Compound & Symmetry & Functional & Remark & Result \\
\hline
LuMnO3 (lutetium manganite) & P63cm, no. 185 & HSEsol & - & magnetic moment 1.33 μB per formula unit \\
PtSiSb2 & P31, no. 144 & r2SCAN+rVV10 & - & net moment per formula unit 0.00 μB \\
Li2SiS3 & Cmc21 & r2SCAN+rVV10 & - & total spin moment per formula unit 0.00 μB \\
Pt2PdNi3 & P3m1, no. 156 & WC & another spin order may be lower & total spin moment 3.01 μB/formula unit \\
Na3CoNi4O8 & C2/m, no. 12 & PBE+U & another spin order may be lower & magnetic moment per formula unit 2.00 μB \\
LiTlNiF6 & P42nm, no. 102 & r2SCAN+U & - & magnetic moment per formula unit 0.00 μB \\
LaMn2B6 & Immm, no. 71 & r2SCAN & - & magnetic moment 0.00 μB per formula unit \\
LaPdMnGe2 & I-4m2, no. 119 & WC & - & M_tot 3.65 μB per formula unit \\
ZnMn2F6 & Pnnm, no. 58 & r2SCAN+U & - & net magnetic moment 0.00 μB/formula unit \\
BaFe4S5 & Imma, no. 74 & r2SCAN+rVV10 & - & total magnetic moment per formula unit 0.00 μB \\
FrCr(CO3)2 & R-3, no. 148 & r2SCAN+U & - & total magnetic moment 3.0 μB/formula unit \\
Be3MnCoZn3 & P-4m2, no. 115 & LDA & another spin order may be lower & net magnetic moment 1.60 μB/formula unit \\
La2InGe2 & P4/mbm, no. 127 & r2SCAN & - & magnetic moment 0.00 μB per formula unit \\
CdMnS2 & P3m1, no. 156 & AM05 & other calculations of this phase find no net moment & magnetic moment per formula unit 5.0 μB \\
Zr6MoTe2 & P-62m, no. 189 & PBEsol & - & magnetic moment per formula unit 0.00 μB \\
Ga3Al2O6(AsO4) & Pmn21, no. 31 & r2SCAN+rVV10 & - & magnetic moment 0.00 μB per formula unit \\
Mn4Fe2Ga3 & P-3m1 & r2SCAN & - & net magnetisation per formula unit 18.93 Bohr magnetons \\
MoAlSiH & Pnma, no. 62 & r2SCAN & - & M_tot 0.00 μB per formula unit \\
HfSBr2 & Immm, no. 71 & r2SCAN+rVV10 & - & magnetic moment per formula unit 0.00 μB \\
TlScSe2 & P-3m1, no. 164 & r2SCAN+rVV10 & - & total magnetic moment 0.00 μB/formula unit \\
CeNi4In & F-43m, no. 216 & r2SCAN & - & total spin moment 0.35 μB/formula unit \\
Ag5MnAsO6 & P-31c & PBE+U & another spin order may be lower & net moment 4.97 μB/formula unit \\
TlGaSe2 & I4/mcm & r2SCAN+rVV10 & - & magnetic moment 0.00 μB/formula unit \\
SrIn2O4 (strontium indium oxide) & P6322, no. 182 & r2SCAN & - & net moment per formula unit 0.00 μB \\
CuGaTe2 (copper gallium ditelluride) & Pna21, no. 33 & r2SCAN & - & magnetic moment 0.00 μB per formula unit \\
HfZr2Pd & Cmcm & PBEsol & - & magnetic moment 0.00 μB per formula unit \\
CuZrTeO6 & P42nm & PBEsol & another spin order may be lower & net moment per formula unit 1.00 μB \\
CrNi2Ir & Pmma, no. 51 & r2SCAN & - & net magnetic moment 0.00 μB per formula unit \\
PbSnS3 & Cmce, no. 64 & r2SCAN & - & magnetic moment per formula unit 0.00 μB \\
Ba2Sn3O8 & C2/m, no. 12 & r2SCAN & - & total spin moment per formula unit 0.00 μB \\
OsSi2 (osmium disilicide) & Cmce, no. 64 & r2SCAN+rVV10 & - & total magnetic moment 0.00 μB per formula unit \\
La2NCl2F & Ibam, no. 72 & r2SCANh & - & magnetic moment 0.00 μB/formula unit \\